Simulation summary

- AgAl3As2Te2 (space group P-4m2), antisite Te on the Al sublattice, crystallographic site 2f, (x, y, z) = (0.5, 0.5, 0.28): r2SCAN+rVV10 with HSE06 band edges zero-phonon line for electron capture in charge state 0 1.09 eV, structural relaxation energy after a defect of charge 0 captures an electron 0.65 eV, mean phonon energy ħω for electron capture at q = 0 16 meV, classical CC-diagram barrier to nonradiative electron trapping by a defect of charge 0 0.08 eV, peak emission energy Eem for electron capture at charge 0 (if radiative) 0.44 eV, emission FWHM at room temperature for electron capture in charge state 0 0.44 eV
- F-43m BN(110) on P42/m PdS(101): r2SCAN+rVV10 separation work 1.02 J/m², minimum atom–atom distance between film and substrate 1.97 angstrom, interface dipole Δ 0.51 eV
- Li8Mn2Fe2O11 (space group P1): HSE06 theoretical band gap Eg 2.5 eV
- CsCl-type PrCd(110) on top of trigonal BeF2(10-11): r2SCAN+rVV10 with HSE06 band edges (remark: this method failed a lab check: a barrier's change between two metals on one substrate; 4f levels left out) n-type Schottky barrier 1.68 eV, p-type Schottky barrier 9.39 eV
- CdI2-type CoBr2, at 300 kelvin: r2SCAN+U+rVV10 median mean free path (MFP) of heat-conducting phonons 14 nm, median heat-carrier speed 2.0 km/s, median relaxation time of heat-carrying phonons 5.6 ps
- PbIF (space group P4/nmm): r2SCAN+rVV10 E_above_hull 0.0 meV atom⁻¹, atomization energy per atom 3.50 eV atom⁻¹, density ρ 7.43 g cm⁻³, formation energy with SOC -1.573 eV atom⁻¹
- CdAlSbTe (space group R3m), antisite Al on the Cd sublattice: HSE06 transition level ε(0/1+) measured from the VBM 1.77 eV, transition level ε(0/1+) measured down from the CBM 0.01 eV
- Ba2Cu3O5 (space group Immm): MACE-MPA-0 (machine-learned potential) E_form -1.5 eV atom⁻¹
- BiCuPdTe3 (space group P212121): r2SCAN+rVV10 average partial charge on bismuth by Bader partitioning 0.69 e, average partial charge on copper by Bader partitioning 0.18 e, average partial charge on palladium by Bader partitioning -0.22 e, average partial charge on tellurium by Bader partitioning -0.21 e
- LiY4Ru3 (space group P4/mmm): r2SCAN 450 nm reflectance 44 %, 550 nm reflectance 53 %, 633 nm reflectance 54 %, 650 nm reflectance 54 %
- HgBr2 (space group Cmc21): r2SCAN+rVV10 DOS effective mass md* of the conduction band 0.39 m₀, effective density of states in the conduction band at room temperature 6.1e+18 cm^-3, energy distance from the lowest conduction band to the next 0.98 eV, hole mass 1.9 m₀, hole DOS effective mass 6.0 m₀, VB effective density of states at room temperature 3.7e+20 cm^-3
- monoclinic Y2WO6: r2SCAN density ρ 6.79 g cm⁻³, energy above the lowest-energy combination of other phases -52 meV atom⁻¹, atomization energy per atom 7.02 eV atom⁻¹ [experiment: Y2WO6 (P21/m): density 6630 kg/m³, or 6.63 g/cm³]
- BiZn2VO6 (space group P-1), N replacing O, site multiplicity 2, Wyckoff letter i, coordinates 0.44, 0.62, 0.19: DD-RSH-CAM transition level ε(0/1+) measured from the VBM 0.74 eV, transition level ε(0/1+) measured down from the CBM 4.43 eV, transition level ε(1-/0) measured from the VBM 2.08 eV, transition level ε(1-/0) measured down from the CBM 3.09 eV
- Mg2(BO3)F (space group Pnma): r2SCAN constant-volume specific heat capacity at 298 K 0.919 J/(g K)
- Sr4Ir0.75Pd0.25O6 (space group R-3c), configurationally random alloy: r2SCAN atomic volume 15 Å^3/atom
- ordered Hf0.5Zr1.5CN (space group Cmmm): PBEsol Debye temperature (elastic) 665.6 K
- ordered ZnSn0.5Si0.5N2 (space group Pmn21), antisite Si on the Sn sublattice, atomic chemical potentials pinned by the products of host decomposition: r2SCAN with HSE06 band edges energy of formation for net charge 0 with the electron chemical potential at the VBM 0.90 eV
- Ir5Al6 (space group Immm): r2SCAN K0 215 GPa
- Sc2CoPt (space group Fm-3m): r2SCAN local magnetic moment on Sc -0.14 Bohr magnetons, local magnetic moment on Co 1.58 Bohr magnetons, local magnetic moment on Pt 0.15 Bohr magnetons
- Zr4CuSi4 (space group C2/m): r2SCAN lightness (L*) 76, color coordinate a* 0.00, b* value 3, CIE 1976 a,b chroma 3
- PrTiGe (space group P4/nmm), +2.4% isotropic strain within the (100) plane: PBEsol (remark: doubtful) magnetic moment 0.7 Bohr magnetons per atom
- Zr2Pd9Ag (space group P4/mmm): r2SCAN unscreened Drude plasma frequency ħω_p 3.85 eV, smallest eigenvalue of the unscreened plasma frequency tensor 1.97 eV, lowest-energy plasmon 8.88 eV, solar absorptivity of the opaque material 43 %, visible light transmittance of a 10 nm film 9 %, energy width ΔE of the hyperbolic window 0.09 eV
- Pt7GaGe2Bi2 (space group I4/mmm): r2SCAN 450 nm reflectance 63 %, 550 nm reflectance 62 %, 633 nm reflectance 56 %, 650 nm reflectance 57 %
- Ni5Pt (space group P-62m): r2SCAN + spin-orbit coupling orbital moment of Pt for c-axis magnetisation 0.122 Bohr magnetons, orbital contribution to the Pt magnetic moment with spins oriented along the a axis 0.119 Bohr magnetons
- Ca3SnI8 (space group R-3m): r2SCAN r2SCAN band gap without spin-orbit coupling 2.36 eV
- In2Ga3As5 (space group Imm2), +2% biaxial strain in the (001) plane: revPBE0 theoretical smallest direct gap 1.105 eV [experiment: Ga0.6In0.4As (alloy, F-43m): band gap 0.9 eV (polycrystal, direct, n-type, extrapolated to 0 K, optical absorption)]
- Ag2ZnSnS4 (space group I-42m), S vacancy: DD-RSH-CAM (remark: further charges may be stable) transition level ε(0/1+) measured from the VBM 0.46 eV, transition level ε(0/1+) measured down from the CBM 1.31 eV
- Tl2S3 (space group Cmc21): r2SCAN+rVV10 electron m* (∥ b) 0.30 m₀, effective electron mass in the a direction 0.32 m₀, electron effective mass along the c axis 0.33 m₀
- Ti2Te3 (space group R-3): r2SCAN + spin-orbit coupling magnetization due to electron spin 0.08 T
- GdCoTeO6 (space group P-31c): r2SCAN+U ab-plane effective electron mass 4.7 m₀, electron effective mass along the c axis 7.7 m₀
- Pt2Al3 (space group P-3m1), at 300 kelvin: r2SCAN phonon frequency below which 50% of the heat is carried 59 cm^-1, phonon frequency below which 90% of the heat is carried 110 cm^-1
- Ca3Ge4 (space group P63/m), In replacing Ge, Wyckoff site 6h, x = 0.37, y = 0.06, z = 0.25, growth conditions giving the lowest defect formation energy: r2SCAN with HSE06 band edges ΔHf (EF = E_VBM + Eg/2) 0.78 eV